{"compound": "potassium lanthanum titanium oxide K2La2Ti3O10", "space_group": "I4/mmm", "method": "r2SCAN", "unit cell volume [Å³]": 447.8, "number of formula units Z": 2}
{"compound": "hafnium pyroarsenate (HfAs2O7)", "space_group": "P21/c", "method": "r2SCAN", "unit cell volume (40 atoms) [Å³]": 625.2}
{"compound": "Cs4U3NpS12", "space_group": "Im-3m", "method": "r2SCAN+rVV10", "unit cell volume (40 atoms) [Å³]": 1139, "volume per atom [Å³]": 28.48}
{"compound": "CaMnTc2O6", "space_group": "P21/m", "method": "r2SCAN+U", "volume of the unit cell [Å³]": 223.8, "number of atoms in the cell": 20, "volume per atom [Å³]": 11.19}
{"compound": "HCoOCl", "space_group": "P63mc", "method": "r2SCAN", "unit cell volume (8 atoms) [Å³]": 100.3}
{"compound": "indium gallium nitride In5GaN6", "space_group": "Pmm2", "method": "MACE-MPA-0 (machine-learned potential)", "cell volume [Å³]": 184.3, "number of atoms in the cell": 12}
{"compound": "magnesium molybdenum oxide Mg2Mo3O8", "space_group": "P63mc", "method": "PBE0", "volume of the unit cell (Z = 2) [Å³]": 282.4}
{"compound": "CdSSe2", "space_group": "C2/m", "method": "LDA", "cell volume [Å³]": 171.3, "number of atoms in the cell": 8}
{"compound": "Hf-Os-Al compound HfOsAl", "space_group": "Pnma", "method": "r2SCAN", "cell volume V [Å³]": 203.5, "number of formula units Z": 4}
{"compound": "uranium palladium silicide UPd2Si2", "space_group": "I4/mmm", "method": "HSE06", "unit cell volume (10 atoms) [Å³]": 172.6, "volume per atom [Å³]": 17.26}
{"compound": "Ti2Ta2Ru2Co3Ni3", "space_group": "P1", "method": "PBEsol", "conventional cell volume [Å³]": 154.2, "number of atoms in the cell": 12}
{"compound": "scandium nitride (ScN)", "space_group": "P-6m2", "method": "PET-OMAD-S (machine-learned potential)", "unit cell volume (2 atoms) [Å³]": 22.87}
{"compound": "niobium telluride Nb3Te4", "space_group": "P63/m", "method": "PBEsol", "volume of the conventional unit cell [Å³]": 354.7, "number of atoms in the cell": 14}
{"compound": "NiSi2P3", "space_group": "Imm2", "method": "PBEsol", "cell volume V [Å³]": 204.1, "number of formula units Z": 2, "volume per atom [Å³]": 17.01}
{"compound": "SrMnZnP", "space_group": "P4/nmm", "method": "HSE06", "remark": "doubtful", "unit-cell volume [Å³]": 191.4, "number of formula units Z": 2}
{"compound": "zirconium titanium tungsten carbide ZrTi2WC4", "space_group": "C2/m", "method": "PBEsol", "unit cell volume (Z = 2) [Å³]": 169.6, "volume per atom [Å³]": 10.60}
{"compound": "InGaNSb", "space_group": "P3m1", "method": "SevenNet-l3i5 (machine-learned potential)", "conventional cell volume (Z = 1) [Å³]": 90.80}
{"compound": "In3AlAs2P2", "space_group": "Cmm2", "method": "PET-OMAD-S (machine-learned potential)", "volume of the conventional unit cell [Å³]": 405.7, "number of formula units Z": 2, "volume per atom [Å³]": 25.36}
{"compound": "lithium actinium antimonide LiAcSb2", "space_group": "P4/nmm", "method": "r2SCAN+rVV10", "unit-cell volume (8 atoms) [Å³]": 227.6, "volume per atom [Å³]": 28.45}
{"compound": "Pd-Ag-Hg compound Pd6AgHg5", "space_group": "P2/m", "method": "r2SCAN", "unit cell volume (Z = 1) [Å³]": 206.8}
{"compound": "nickel titanium oxide NiTi11O24", "space_group": "Pmmm", "method": "r2SCAN", "cell volume V [Å³]": 738.7, "number of formula units Z": 2}
{"compound": "V2PdAsS4", "space_group": "P312", "method": "PBEsol", "volume of the unit cell (Z = 3) [Å³]": 378.4, "volume per atom [Å³]": 15.77}
{"compound": "La4RuZn3", "space_group": "Pmm2", "method": "PBEsol", "conventional cell volume (8 atoms) [Å³]": 200.1}
{"compound": "C9H12BrN3O4S", "space_group": "P-1", "method": "r2SCAN+rVV10", "unit cell volume (Z = 2) [Å³]": 587.4}
{"compound": "cobalt nickel zirconium silicide CoNiZrSi2", "space_group": "F222", "method": "r2SCAN", "cell volume [Å³]": 804.3, "number of formula units Z": 12}
{"compound": "Cd4Pb3S6Se", "space_group": "R3m", "method": "r2SCAN", "volume of the unit cell (hexagonal axes, 42 atoms) [Å³]": 1243}
{"compound": "BaCaO2", "space_group": "Pmma", "method": "rigid-ion Morse (force field)", "conventional cell volume [Å³]": 140.8, "number of atoms in the cell": 8}
{"compound": "CsRbSn2O3", "space_group": "C2", "method": "MACE-MPA-0 (machine-learned potential)", "unit cell volume [Å³]": 757.7, "number of atoms in the cell": 28}
{"compound": "ordered SrZr0.5Ti0.5O3", "space_group": "P4/mmm", "method": "LDA", "unit cell volume (10 atoms) [Å³]": 126.5}
{"compound": "lanthanum yttrium rhodium oxide La2YRhO6", "space_group": "R-3", "method": "r2SCAN", "unit cell volume (hexagonal axes) [Å³]": 413.4, "number of atoms in the cell": 30, "volume per atom [Å³]": 13.78}
{"compound": "Mg2CoAs2O8", "space_group": "P-1", "method": "PET-OMat-S (machine-learned potential)", "cell volume V (Z = 1) [Å³]": 165.3}
{"compound": "ordered Ga0.5Al0.5P0.75Sb0.25", "space_group": "R3m", "method": "r2SCAN", "unit cell volume (hexagonal axes) [Å³]": 538.2, "number of atoms in the cell": 24}